Calculated properties

Task: estimate the r2SCAN+U+rVV10 result for the rubidium copper bromide Rb<sub>2</sub>CuBr<sub>4</sub> (space group P4/mmm).
Answer: absolute value of eQV_zz/h at the copper nucleus 28.1 MHz, highest zero-field quadrupole resonance frequency of the Cu nuclei 14.0 MHz, electric field gradient V<sub>zz</sub> at Br 28.7 ×10²¹ V/m², η<sub>Q</sub>(Br) 0.30, absolute value of eQV_zz/h at the bromine nucleus 214 MHz and highest zero-field quadrupole resonance frequency of the Br nuclei 109 MHz

Task: estimate the HSE06 result for CaZn<sub>3</sub>SeTe<sub>3</sub> (space group R3m) (pressurized to 4 GPa).
Answer: calculated bandgap 2.52 eV